DFT results

- Ca4 Ga1 Zn3 (R3̄m): r2SCAN calculated bandgap 0.00 eV
- Br3 V1 (C2/m), ferromagnetic order: r2SCAN+D3(BJ) calculated bandgap 0.34 eV
- Au4 La3 Zn2 (C2/m): r2SCAN calculated bandgap 0.00 eV
- Ba1 Cu1 Sn3 (I4mm): AM05 calculated bandgap 0.00 eV
- Mo1 Rh2 (Cmcm), in the MoPd₂ lattice: optB88-vdW calculated bandgap 0.00 eV; vs experiment: unstrained Mo1 Rh2 (ε, hexagonal, P63/mmc): band gap = 0 eV (a metal, no gap)
- Al4 Cu1 Ni4 Pt1 (Amm2), (010) face, thickness t = 5.7 Å: HSE06 calculated bandgap 0.00 eV
- Pt1 Sr1 Te1 (P2₁3): HSE06 calculated bandgap 0.43 eV
- VPS3 (Pnnm): r2SCAN+rVV10 calculated bandgap 1.18 eV